First-principles data

r2SCAN+D4 run on alpha-TiNI (Pmmn, #59) finished: energy barrier for interlayer sliding = 3.23 meV/Å², sliding energy barrier (higher value if there are two interlayer gaps) = 3.23 meV/Å²